{"formula": "PdSc₂Zn", "sg": "Fm3̄m, #225", "xc": "PET-OMat-S (machine-learned potential)", "volume of the conventional unit cell (16 atoms) [Å³]": 296.2}
{"formula": "Ag₂BaPd", "sg": "R3̄m, #166", "xc": "HSE06", "cell volume (hexagonal axes, 12 atoms) [Å³]": 321.0}
{"formula": "As₃Ga₂In₂Sb", "sg": "P3m1, #156", "xc": "GGA-PBEsol", "unit cell volume (8 atoms) [Å³]": 215.2}
{"formula": "Ge₂MoTi₃", "sg": "P2/m, #10", "xc": "HSE12s+SOC", "unit cell volume [Å³]": 91.79, "number of formula units Z": 1, "volume per atom [Å³]": 15.30}
{"formula": "MnFeAl", "sg": "Pnma", "xc": "r²SCAN", "unit-cell volume [Å³]": 157.8, "number of atoms in the cell": 12, "volume per atom [Å³]": 13.15}
{"formula": "MgO₂Zn", "sg": "P3m1, #156", "xc": "HSE06", "conventional cell volume (4 atoms) [Å³]": 47.48}
{"formula": "AlInP₂", "sg": "P3m1, #156", "xc": "PET-OMAD-S (machine-learned potential)", "unit-cell volume [Å³]": 91.34, "number of formula units Z": 1, "volume per atom [Å³]": 22.83}
{"formula": "AgLiMgSi", "sg": "F4̄3m, #216", "xc": "r²SCAN+rVV10", "unit cell volume [Å³]": 249.4, "number of atoms in the cell": 16, "volume per atom [Å³]": 15.59}
{"formula": "MAX-phase CGaTi₂", "xc": "r²SCAN", "cell volume V [Å³]": 108.9, "number of formula units Z": 2}
{"formula": "GeScZn₂", "sg": "P4/mmm, #123", "xc": "SCAN+rVV10", "unit cell volume [Å³]": 63.41, "number of atoms in the cell": 4}
{"formula": "Ba₂Cu₃F₁₀", "sg": "C2/m, #12", "xc": "r²SCAN+U", "unit-cell volume [Å³]": 806.4, "number of atoms in the cell": 60, "volume per atom [Å³]": 13.44}
{"formula": "AsGeKSe₃", "sg": "P2₁/m, #11", "xc": "r²SCAN+rVV10", "cell volume (Z = 2) [Å³]": 320.4}
{"formula": "VNiCd", "sg": "Amm2", "xc": "GGA-PBE", "cell volume [Å³]": 389.0, "number of atoms in the cell": 24}
{"formula": "O₂Sn", "sg": "C2/m, #12", "xc": "PET-OMat-S+D3(BJ) (machine-learned potential)", "cell volume (Z = 8) [Å³]": 344.8}
{"formula": "GeSi₃", "sg": "C2/m, #12", "xc": "GGA-PBEsol", "unit cell volume (16 atoms) [Å³]": 332.2}
{"formula": "FeNbNiSi₂", "sg": "I4̄m2, #119", "xc": "HSE06", "unit-cell volume [Å³]": 125.8, "number of atoms in the cell": 10, "volume per atom [Å³]": 12.58}